First-principles data

formula & symmetry & case & method & calculated band gap [eV] \\
\hline
C12H5Cl5 & P-1, triclinic & - & r²SCAN+rVV10 & 3.62 \\
Cu4AgAu5 & P4/mmm, tetragonal & - & HSE06 & 0.00 \\
Ga4PAsBiSb & Pm & - & LDA & 0.00 \\
GdO2 & C2/m, monoclinic & (0 1 0) face, 7.8 Å thick & HSE06 & 4.05 \\
Fr9Bi2Sb & Immm & - & HISS+SOC & 0.00 \\
Li3In3RhO8 & R-3m, rhombohedral & - & HSE06 & 1.62 \\
Pt3Te2 & R32, rhombohedral & - & HSE06 & 0.00 \\
Ti3Nb3Sb2 & R32, rhombohedral & - & r²SCAN & 0.00 \\